DFT results

r²SCAN+U predicts that AlW2MoO8 [P2/c, No. 13] has a largest spin magnetic moment in an atom-centered sphere of 1.67 Bohr magnetons and a relative energy of the lowest-lying non-altermagnetic spin structure (lowest altermagnet taken as zero) of -29 meV per magnetic atom.